Simulation summary

Sc2Mn4Al3C3 [C2/c] by r²SCAN -> unit-cell volume (48 atoms) 600.5 Å³
Ca3MoO6 [P2_1/c, No. 14] by r²SCAN -> volume of the conventional unit cell (Z = 2) 255.4 Å³, volume per atom 12.77 Å³
MoWTe4 [P-6m2] by LDA -> unit cell volume (6 atoms) 144.2 Å³
TiNbGe2Si2 [C2, No. 5] by PET-OMAD-S (machine-learned potential) -> unit-cell volume 178.9 Å³, number of atoms in the cell 12, volume per atom 14.91 Å³